Crystal	Symmetry	System	Functional	Remark	Result
NiCrSbO6	P42nm	-	r2SCAN+U	-	electron effective mass for density of states calculations 6.5 mₑ; conduction band effective density of states Nc at 300 K 4.1e+20 per cm³; gap to the next-higher conduction band in the same spin channel 0.12 eV; hole effective mass 2.5 mₑ; mdh* 11 mₑ; effective density of states for holes at T = 300 K 9.7e+20 per cm³
Pnma CaSnO3(010) on I41/a SrZnF4(001)	-	-	r2SCAN+rVV10	-	work of separation (WoS) 1.70 J/m2; minimum interfacial distance 2.05 Å; dipole potential step across the interface -0.952 eV
MnCo₄	I4/m, tetragonal	-	DFT-r2SCAN	-	volume dependence of the magnetic moment, ∂ln m/∂ln V 0.48; bulk modulus 174 GPa
Mo₃VTe₈	Pmm2, orthorhombic	-	rVV10	-	lowest optical-branch frequency at the BZ center (negative for an imaginary mode) 23.13 1/cm
Zn₃Fe₂O₇	Cmc2₁, orthorhombic	-	r2SCAN+U	-	ratio of bulk to shear moduli (K/G) 2.49; P-wave velocity VP 6.73 km/s; shear-wave speed cs 3.45 km/s; average elastic wave velocity vm 3.86 km/s; ΘD 535 K; theoretical minimum κL 1.6 W m⁻¹ K⁻¹
Pt5Sn	C2/m	-	DFT-r2SCAN	-	plasma frequency ωp 3.98 eV; RMS Fermi velocity 3.38 ×10⁵ m/s; λ × ρ0 12.5 ×10⁻¹⁶ Ω m²; min. plasma freq. 3.77 eV; maximum plasma frequency 4.24 eV; figure of merit ρλ along the optimal transport axis 11.7 ×10⁻¹⁶ Ω m²
Ti5MoPt4	P4/mmm	-	DFT-r2SCAN	-	3d-projected electron count per Ti site in the occupied bands 2.8; barycentre of the filled part of the Ti 3d band referenced to the Fermi energy -2.34 eV; 4d-projected electron count per Mo site in the occupied bands 5.5; barycentre of the filled part of the Mo 4d band referenced to the Fermi energy -1.77 eV; 5d-projected electron count per Pt site in the occupied bands 8.9; barycentre of the filled part of the Pt 5d band referenced to the Fermi energy -4.29 eV
LiMn3Cl8	C2/m	-	r2SCAN+U+rVV10	-	average QTAIM charge of Li 0.91 e; average QTAIM charge of Mn 1.50 e; average QTAIM charge of Cl -0.68 e
TlAgTcBr₆	P312, trigonal	-	r2SCAN+rVV10 shifted to the HSE06 gap	-	calculated E_onset − Eg 0.10 eV; direct optical absorption onset E_onset at 10 μm⁻¹ 2.03 eV; α_dir(589 nm) 12 per μm; ideal solar cell efficiency η (thickness L = 0.5 μm, direct absorption) 23.9 %
Sc₂PO	R3̄m, rhombohedral	-	DFT-r2SCAN	-	optical reflectivity R at 450 nm 34 %; optical reflectivity R at 550 nm 27 %; optical reflectivity R at 633 nm 34 %; optical reflectivity R at 650 nm 33 %
Mg₂HfGeO₆	R3, rhombohedral	[0001] axis strained uniaxially by +3.6%	DFT-HSE06	-	electron band mass 0.44 mₑ
Tl₂MnFCl₃	Immm, orthorhombic	-	r2SCAN+rVV10	not the ground state	hole effective mass mh* harmonically averaged over directions 0.924 mₑ; maximum site-projected spin moment 4.336 Bohr magnetons